DFT results

Th2TiN4 in Cmce by DFT-r2SCAN → occupation n_6d per Th atom 1.6, occupied Th 6d band center relative to the valence band maximum -3.16 eV, occupation n_5f per Th atom 0.6, occupied Th 5f band center relative to the valence band maximum -2.06 eV, occupation n_3d per Ti atom 2.1, occupied Ti 3d band center relative to the valence band maximum -3.41 eV